At the DFT-r2SCAN level, ZrTiTe4 in P2/m shows a resistivity ρ at 300 K of 150.0 μΩ cm.
At the PBEsol + SOC level, V4AuGaC2 in P-6m2 shows a resistivity ρ at 300 K of 20.0 μΩ cm.
At the DFT-r2SCAN level, TiZr₂Si₂ in P4/mbm (on the lattice of TiTa2Si2) shows a resistivity ρ at 300 K of 33.2 μΩ cm.
At the DFT-r2SCAN level, YCuGe in P63/mmc shows a resistivity ρ at 300 K of 49.0 μΩ cm.